{"formula": "Ag₂GeTe₂S", "sg": "Cmc2₁", "xc": "PBE0", "volume of the unit cell (Z = 4) [Å³]": 675.1, "volume per atom [Å³]": 28.13}
{"formula": "hafnium nitride Hf₄N₃", "sg": "C2/m", "xc": "DFT-r2SCAN", "volume of the unit cell (Z = 2) [Å³]": 185.5}
{"formula": "InF", "sg": "P4/nmm", "xc": "r2SCAN+rVV10+SOC", "volume of the unit cell (4 atoms) [Å³]": 75.00}
{"formula": "Cd4S2TeSe", "sg": "P4mm", "xc": "rVV10", "volume of the unit cell [Å³]": 203.1, "number of formula units Z": 1}
{"formula": "PbBi₇O₈Cl₈", "sg": "I4mm", "xc": "HSE06+D3", "volume of the unit cell (Z = 4) [Å³]": 1743}
{"formula": "thallium silver palladium fluoride Tl₂AgPdF₆", "sg": "Fm3̄m", "xc": "DFT-r2SCAN", "volume of the unit cell (Z = 4) [Å³]": 652.0}
{"formula": "BaCaAg₂S₂F₂", "sg": "P4mm", "xc": "DFT-HSE06", "volume of the unit cell [Å³]": 153.9, "number of formula units Z": 1, "volume per atom [Å³]": 19.24}
{"formula": "Sc₂Zr₃TiNb₂C₈", "sg": "C2/m", "xc": "DFT-HSE06", "volume of the unit cell [Å³]": 379.3, "number of atoms in the cell": 32}
{"formula": "γ-TaNO", "xc": "MACE-MPA-0 (machine-learned potential)", "volume of the unit cell [Å³]": 332.7, "number of formula units Z": 8}
{"formula": "calcium lanthanum cobalt nitride Ca₇LaCo₈N₈", "sg": "P4̄m2", "xc": "DFT-r2SCAN", "volume of the unit cell (24 atoms) [Å³]": 361.7}
{"formula": "Ir₄CuAuZn₆ intermetallic", "sg": "P2/m", "xc": "PET-MAD-S 1.6 (machine-learned potential)", "volume of the unit cell (Z = 1) [Å³]": 163.2, "volume per atom [Å³]": 13.60}
{"formula": "lithium samarium germanide Li₂Sm₂Ge₃", "sg": "Cmcm", "xc": "DFT-r2SCAN", "volume of the unit cell (Z = 4) [Å³]": 557.2, "volume per atom [Å³]": 19.90}